crystal	space group	case	method	result
AlVO4	C2/m	absolute temperature 600 K	r2SCAN	median free path of the heat carriers 20 nm; thermal-conductivity-weighted median phonon group velocity 4.5 km s⁻¹; κ-weighted median phonon relaxation time 3.7 ps
pyrochlore Hg2Sb2O7	-	absolute temperature 600 K	r2SCAN	median free path of the heat carriers 22 nm; thermal-conductivity-weighted median phonon group velocity 2.5 km s⁻¹; κ-weighted median phonon relaxation time 11 ps
CaAg2F8	I422	absolute temperature 300 K	r2SCAN	median free path of the heat carriers 13 nm; thermal-conductivity-weighted median phonon group velocity 1.9 km s⁻¹; κ-weighted median phonon relaxation time 6.3 ps
KAgCO3	Ibca	at 300 K	r2SCAN	median free path of the heat carriers 11 nm; thermal-conductivity-weighted median phonon group velocity 1.7 km s⁻¹
Al(TeO3)F	P21/c	absolute temperature 300 K	r2SCAN	median free path of the heat carriers 55 nm; thermal-conductivity-weighted median phonon group velocity 2.9 km s⁻¹; κ-weighted median phonon relaxation time 17 ps
Mg2TaVO6	R3	absolute temperature 600 K	r²SCAN+U	median free path of the heat carriers 25 nm; thermal-conductivity-weighted median phonon group velocity 3.8 km s⁻¹; κ-weighted median phonon relaxation time 4.7 ps
barbosalite (Fe3(PO4)2(OH)2)	-	absolute temperature 300 K	r²SCAN+U	median free path of the heat carriers 14 nm; thermal-conductivity-weighted median phonon group velocity 3.3 km s⁻¹; κ-weighted median phonon relaxation time 4.1 ps
HoP5	P21/m	absolute temperature 300 K	r2SCAN	median free path of the heat carriers 84 nm; thermal-conductivity-weighted median phonon group velocity 2.9 km s⁻¹; κ-weighted median phonon relaxation time 25 ps
SrGaAlS4	P4/nbm	absolute temperature 300 K	r2SCAN	median free path of the heat carriers 17 nm; thermal-conductivity-weighted median phonon group velocity 2.6 km s⁻¹; κ-weighted median phonon relaxation time 5.9 ps
BaAg2O4	I41/a	absolute temperature 600 K	r2SCAN	median free path of the heat carriers 33 nm; thermal-conductivity-weighted median phonon group velocity 2.3 km s⁻¹; κ-weighted median phonon relaxation time 12 ps
Ga4SnS7	Pc	absolute temperature 300 K	r2SCAN	median free path of the heat carriers 37 nm; thermal-conductivity-weighted median phonon group velocity 2.0 km s⁻¹; κ-weighted median phonon relaxation time 19 ps
Ca2PtGaO6	P21/c	at 600 K	r2SCAN	median free path of the heat carriers 17 nm; thermal-conductivity-weighted median phonon group velocity 3.3 km s⁻¹; κ-weighted median phonon relaxation time 4.1 ps
LaBN2	P-1	absolute temperature 300 K	r2SCAN	median free path of the heat carriers 36 nm; thermal-conductivity-weighted median phonon group velocity 2.7 km s⁻¹; κ-weighted median phonon relaxation time 11 ps
NdTaO4	P2/c	at 600 K	r2SCAN	median free path of the heat carriers 14 nm; thermal-conductivity-weighted median phonon group velocity 2.8 km s⁻¹; κ-weighted median phonon relaxation time 4.5 ps
SrMnO3	Pm-3m	at 300 K	r²SCAN+U	median free path of the heat carriers 4.3 nm; thermal-conductivity-weighted median phonon group velocity 4.3 km s⁻¹; κ-weighted median phonon relaxation time 1.1 ps
Cu2BeGeS4	I-42m	absolute temperature 600 K	r2SCAN	median free path of the heat carriers 54 nm; thermal-conductivity-weighted median phonon group velocity 2.8 km s⁻¹; κ-weighted median phonon relaxation time 17 ps